DFT results

[r²SCAN+rVV10] rhombohedral Bi2Te3 (No. 166): rms displacement of Bi along c at 298 K = 0.134 Å, u_rms of Bi perpendicular to c at 298 K = 0.110 Å, rms displacement of Te along c at 298 K = 0.117 Å, u_rms of Te perpendicular to c at 298 K = 0.103 Å
[r2SCAN] Mg4NF5 (No. 12): u_rms(F) along a at 298 K = 0.093 Å, √⟨u_b²⟩ of F at 298 K = 0.115 Å, rms displacement of F along c at 298 K = 0.102 Å
[r²SCAN+U] NiPbSr3O6 (No. 167): rms displacement of Sr along c at 298 K = 0.080 Å, u_rms of Sr perpendicular to c at 298 K = 0.075 Å, rms displacement of Pb along c at 298 K = 0.056 Å, u_rms of Pb perpendicular to c at 298 K = 0.067 Å, rms displacement of Ni along c at 298 K = 0.059 Å, u_rms of Ni perpendicular to c at 298 K = 0.070 Å
[r²SCAN+rVV10] PbSnS3 (Pnma): u_rms(S) along a at 298 K = 0.109 Å, √⟨u_b²⟩ of S at 298 K = 0.096 Å, rms displacement of S along c at 298 K = 0.100 Å
[r²SCAN+rVV10] MnK6Te4 (No. 186): rms displacement of K along c at 298 K = 0.194 Å, u_rms of K perpendicular to c at 298 K = 0.169 Å, rms displacement of Mn along c at 298 K = 0.152 Å, u_rms of Mn perpendicular to c at 298 K = 0.130 Å, rms displacement of Te along c at 298 K = 0.163 Å, u_rms of Te perpendicular to c at 298 K = 0.141 Å
[r²SCAN+rVV10] AlCa3Na3Sb4 (No. 186): rms displacement of Sb along c at 298 K = 0.121 Å, u_rms of Sb perpendicular to c at 298 K = 0.109 Å
[r2SCAN] AuSrSi3 (No. 107): rms displacement of Sr along c at 298 K = 0.093 Å, u_rms of Sr perpendicular to c at 298 K = 0.093 Å, rms displacement of Au along c at 298 K = 0.084 Å, u_rms of Au perpendicular to c at 298 K = 0.082 Å, rms displacement of Si along c at 298 K = 0.083 Å, u_rms of Si perpendicular to c at 298 K = 0.095 Å
[r²SCAN+U] PdNiF6 (No. 148): rms displacement of Ni along c at 298 K = 0.075 Å, u_rms of Ni perpendicular to c at 298 K = 0.079 Å, rms displacement of Pd along c at 298 K = 0.066 Å, u_rms of Pd perpendicular to c at 298 K = 0.071 Å, rms displacement of F along c at 298 K = 0.106 Å, u_rms of F perpendicular to c at 298 K = 0.099 Å